Measurements on Tl2SiSe3 (P-1) find a density of 6.49 g/cm³ (triclinic, X-ray density). With r2SCAN+rVV10, we obtain for Tl2SiSe3 [P-1] an E above hull of 0.0 meV atom⁻¹, an E_coh per atom of 3.49 eV/atom, a volumetric mass density of 6.53 g/cm³ and a formation energy E_f calculated with spin–orbit coupling (SOC) of -0.500 eV/atom. With r²SCAN, we obtain for monoclinic Sc5As2(111) [C2/c] an electron work function of 3.09 eV. Calculations on orthorhombic ordered Cd0.5Zn0.5S0.75Se0.25 [Cmm2] (+2.4% uniaxial strain along [010]) with WC yield a calculated energy band gap of 1.05 eV. With r2SCAN+rVV10, we obtain for C2/m TaSb2(001) on F-43m TaRuSb(110) a minimum distance across the interface d_min of 2.63 Å and a dipole-induced potential shift at the interface of -0.30 eV. With optB88-vdW, we obtain for tetragonal CsKMgSe2 [I-4m2] a harmonic mean of the directional hole effective masses of 1.663 m_0. With r²SCAN, we obtain for tetragonal SrLa2Au3 [P4/mmm] a wavelength at the reflectance minimum of 410 nm and a dip reflectance of 21 %. Calculations on tetragonal Pt9Cu2In [P4/mmm] with r²SCAN yield a mean Bader effective charge Q_B of Pt of -0.24 e, a mean Bader effective charge Q_B of Cu of 0.51 e and a mean Bader effective charge Q_B of In of 1.17 e. With r²SCAN, we obtain for rhombohedral Mn2GaCr3Se8 [R-3m] (at 300 K) an a-axis lattice thermal conductivity of a single 100 nm grain of 3.5 W/m·K, an intragrain lattice thermal conductivity along b for a grain size of 100 nm of 3.5 W/m·K and an intragrain lattice thermal conductivity along c for a grain size of 100 nm of 3.3 W/m·K. Calculations on rhombohedral ordered ScSi1.5Ge0.5 [R-3m] (on the lattice of Sc2Al3Ge) with OFR2 (remark: doubtful) yield a near-Fermi-level density of states (DOS, window half-width ≈ 0.2 eV) of 0.900 states/eV per atom. Experiment gives LiInTe2 (tetragonal, I-42d) a density of 4.87 g/cm³. With r2SCAN+rVV10, we obtain for tetragonal LiInTe2 [P-4m2] a volumetric mass density of 4.83 g/cm³, a signed distance to the hull of all other phases (positive above) of 7 meV atom⁻¹ and an E_coh per atom of 3.06 eV/atom. Calculations on mobile electrons in trigonal BaSr2Bi2 [P-3m1] with r2SCAN with spin–orbit coupling (remark: The undoped crystal's own electrons and holes change the coefficient by 10 μV/K or more up to 10¹⁸ per cm³ at 900 K, and the second set's often at heavier doping and lower temperature too. Those values hang on the gap, and on giving electrons and holes the same relaxation time. r2SCAN usually makes a gap too narrow. HSE06 gives these bands a gap of 1.01 eV) yield a Seebeck coefficient S at T = 600 K and doping concentration 1e+18 cm⁻³ of -639 uV/K, a Seebeck coefficient S at T = 600 K and doping concentration 1e+19 cm⁻³ of -441 uV/K, a Seebeck coefficient S at T = 600 K and doping concentration 1e+20 cm⁻³ of -250 uV/K and a Seebeck coefficient S at T = 600 K and doping concentration 1e+21 cm⁻³ of -98 uV/K. Calculations on orthorhombic YNiGa [Pnma] with r²SCAN yield a C44 of 43.1 GPa, a C55 of 14.6 GPa and a C66 of 31.7 GPa.